{"compound": "indium arsenate (InAsO4)", "space_group": "Cmcm", "expt.": "InAsO4 (phase not stated): heat capacity 119.32 J/(mol K) (298 K)", "method": "PET-OMAD-S (machine-learned potential)", "lowest q = 0 optical phonon frequency ν_opt (minus sign if imaginary) [cm-1]": 82.04, "mean linear thermal expansivity at room temperature [ppm/K]": 4.641, "macroscopic Grüneisen parameter at room temperature": 0.422, "C_P(T = 300 K) [J/(mol K)]": 111.90, "S(298.15 K) [J/(mol K)]": 121.26}
{"compound": "WIr", "space_group": "P4/mmm", "method": "PET-OMAD-S (machine-learned potential)", "lowest q = 0 optical phonon frequency ν_opt (minus sign if imaginary) [cm-1]": 124.8, "mean linear thermal expansivity at room temperature [ppm/K]": 5.474, "α_⊥c(300 K) [ppm/K]": 4.101, "linear thermal expansion coefficient parallel to the c axis at room temperature [ppm/K]": 8.221, "macroscopic Grüneisen parameter at room temperature": 2.027, "C_P(T = 300 K) [J/(mol K)]": 48.48}
{"compound": "chalcopyrite MgSnAs2", "space_group": "I-42d", "method": "PBEsol", "lowest q = 0 optical phonon frequency ν_opt (minus sign if imaginary) [cm-1]": 56.91, "mean linear thermal expansivity at room temperature [ppm/K]": 3.258, "macroscopic Grüneisen parameter at room temperature": 0.356, "C_P(T = 300 K) [J/(mol K)]": 93.44, "S(298.15 K) [J/(mol K)]": 143.36}
{"compound": "Sn₂HfSiO₈", "space_group": "C2/m", "method": "PBEsol", "lowest q = 0 optical phonon frequency ν_opt (minus sign if imaginary) [cm-1]": 62.90, "orientationally averaged electronic relative permittivity ε_r,∞": 4.398, "mean linear thermal expansivity at room temperature [ppm/K]": 2.895, "macroscopic Grüneisen parameter at room temperature": 0.668, "C_P(T = 300 K) [J/(mol K)]": 217.1, "S(298.15 K) [J/(mol K)]": 203.5}
{"compound": "Mo₆PtCu", "space_group": "Pm3̄", "method": "PBEsol", "lowest q = 0 optical phonon frequency ν_opt (minus sign if imaginary) [cm-1]": 115.1, "mean linear thermal expansivity at room temperature [ppm/K]": 6.781, "macroscopic Grüneisen parameter at room temperature": 2.073, "C_P(T = 300 K) [J/(mol K)]": 194.96, "S(298.15 K) [J/(mol K)]": 257.60}
{"compound": "YGaAl2N4", "space_group": "Cm", "method": "PBEsol", "lowest q = 0 optical phonon frequency ν_opt (minus sign if imaginary) [cm-1]": 121.6, "orientationally averaged electronic relative permittivity ε_r,∞": 5.882, "mean linear thermal expansivity at room temperature [ppm/K]": 3.346, "macroscopic Grüneisen parameter at room temperature": 0.682, "C_P(T = 300 K) [J/(mol K)]": 141.76, "S(298.15 K) [J/(mol K)]": 127.36}
{"compound": "VSi", "space_group": "P2₁3", "method": "PBEsol", "lowest q = 0 optical phonon frequency ν_opt (minus sign if imaginary) [cm-1]": 166.9, "mean linear thermal expansivity at room temperature [ppm/K]": 7.132, "macroscopic Grüneisen parameter at room temperature": 1.478, "C_P(T = 300 K) [J/(mol K)]": 43.72, "S(298.15 K) [J/(mol K)]": 43.36}
{"compound": "AlGa5N6", "space_group": "R3", "method": "PBEsol", "lowest q = 0 optical phonon frequency ν_opt (minus sign if imaginary) [cm-1]": 144.4, "orientationally averaged electronic relative permittivity ε_r,∞": 5.573, "mean linear thermal expansivity at room temperature [ppm/K]": 3.696, "macroscopic Grüneisen parameter at room temperature": 0.823, "C_P(T = 300 K) [J/(mol K)]": 208.9, "S(298.15 K) [J/(mol K)]": 183.8}
{"compound": "SrAuO₂", "space_group": "C2/m", "method": "PET-OMAD-S (machine-learned potential)", "lowest q = 0 optical phonon frequency ν_opt (minus sign if imaginary) [cm-1]": 52.74, "mean linear thermal expansivity at room temperature [ppm/K]": 11.35, "macroscopic Grüneisen parameter at room temperature": 1.310, "C_P(T = 300 K) [J/(mol K)]": 86.24, "S(298.15 K) [J/(mol K)]": 114.96}
{"compound": "L12 trititanium aluminide (Ti3Al)", "expt.": "Ti3Al (P63/mmc): linear thermal expansion coefficient 12 10⁻⁶/K (296 to 1273 K)", "method": "PBEsol", "lowest q = 0 optical phonon frequency ν_opt (minus sign if imaginary) [cm-1]": 216.7, "mean linear thermal expansivity at room temperature [ppm/K]": 9.346, "macroscopic Grüneisen parameter at room temperature": 1.390, "C_P(T = 300 K) [J/(mol K)]": 94.64, "S(298.15 K) [J/(mol K)]": 107.44}
{"compound": "cotunnite (lead chloride) (PbCl2)", "expt.": "linear thermal expansion coefficient 31 10⁻⁶/K (293 to 393 K), heat capacity 75.6 J/(mol K) (273 K), standard entropy 136.4 J/(mol K) (C23, 298 K)", "method": "PBEsol", "lowest q = 0 optical phonon frequency ν_opt (minus sign if imaginary) [cm-1]": 26.44, "mean linear thermal expansivity at room temperature [ppm/K]": 26.13, "macroscopic Grüneisen parameter at room temperature": 1.393, "C_P(T = 300 K) [J/(mol K)]": 74.94, "S(298.15 K) [J/(mol K)]": 133.65}
{"compound": "CdInPS", "space_group": "R3m", "method": "PET-OMAD-S (machine-learned potential)", "lowest q = 0 optical phonon frequency ν_opt (minus sign if imaginary) [cm-1]": 46.67, "mean linear thermal expansivity at room temperature [ppm/K]": 5.186, "macroscopic Grüneisen parameter at room temperature": 0.623, "C_P(T = 300 K) [J/(mol K)]": 91.88, "S(298.15 K) [J/(mol K)]": 135.84}